Simulation summary

[r2SCAN, an upper bound] TaDyPb2O6 (No. 146): potential well depth ΔE of the polar state = 10.3 meV atom⁻¹, ferroelectric switching barrier = 10.3 meV atom⁻¹
[r2SCAN, an upper bound] orthorhombic AlLi3F6: potential well depth ΔE of the polar state = 10.5 meV atom⁻¹, ferroelectric switching barrier = 10.5 meV atom⁻¹
[r2SCAN+rVV10] CuLi3Br3Cl (No. 156): potential well depth ΔE of the polar state = 33.4 meV atom⁻¹, ferroelectric switching barrier = 33.4 meV atom⁻¹
[r2SCAN, an upper bound] SbF3 (Ama2): potential well depth ΔE of the polar state = 51.1 meV atom⁻¹, ferroelectric switching barrier = 51.1 meV atom⁻¹